First-principles data

| Formula | Space group | Theory | Remark | Total spin moment per formula unit [μB] |
|---|---|---|---|---|
| FeCu4S4 | I-42m | GGA-PBEsol | - | 4.00 |
| InFe$_{3}$ | Pm$\bar{3}$n | GGA-PBEsol | another spin order may be lower | 7.02 |
| Ni2CrOsO6 | R-3 | r²SCAN+U | - | 4.0 |
| MnHfAs$_{2}$ | P6$_{3}$mc | r2SCAN meta-GGA | - | 0.00 |
| manganese monosulfide | Fm$\bar{3}$m | HSEsol | not the ground state | 4.96 |
| ZnHgLi$_{2}$Sb$_{2}$ | P$\bar{4}$m2 | HSE06 hybrid DFT | - | 0.00 |
| diiron arsenide | P4/nmm | r²SCAN+rVV10 | - | 0.00 |
| Gd3GaO | Pnma | r2SCAN meta-GGA | - | 23.0 |
| U$_{2}$SrNaN$_{5}$ | P4/mmm | r2SCAN meta-GGA | - | 0.00 |
| ZnNi2O4 | Cm | r²SCAN+U | - | 0.67 |
| Ni$_{3}$LaSrAs$_{3}$O | P4/nmm | r2SCAN meta-GGA | - | 0.00 |
| CoMn | Pm-3m | r2SCAN meta-GGA | - | 4.05 |